Computed values

Li4Fe3CoO8 in R-3m by r2SCAN (remark: other calculations of this phase find no net moment) -> magnetic moment 15.00 μB/formula unit
tetragonal Al1 Mn4 Pt15 in #123 by r2SCAN -> net magnetic moment 18.26 μB/formula unit
hexagonal Ba3 H5 in #193 by r2SCAN (remark: the magnetic order is undecided) -> net moment per formula unit 0.91 μB
orthorhombic Cs1 Li1 Np1 S3 in #63 by r2SCAN -> total magnetic moment 0.00 μB per formula unit
cubic Mn5 O8 in #212 by r2SCAN+U -> magnetic moment per formula unit 9.00 μB
KCuAsO4 in I-4 by HSE06 -> net moment per formula unit 1.00 μB
tetragonal Br5 Cs1 Yb2 in #140 by r2SCAN+rVV10 -> magnetic moment 0.00 μB per formula unit
monoclinic Cs3 Cu1 F6 in #12 by PBE -> magnetic moment 0.00 μB per formula unit
hexagonal Cr4 Fe1 Hf9 in #194 by r2SCAN -> net moment per formula unit 4.77 μB
trigonal Hg4 N1 Ti2 in #164 by r2SCAN -> total spin moment 0.00 μB/formula unit
cubic Ag3 Mn1 O4 in #218 by r2SCAN+U -> total magnetic moment 0.00 μB/formula unit
orthorhombic potassium molybdate(VI) in #70 by PBEsol -> magnetic moment 0.00 μB per formula unit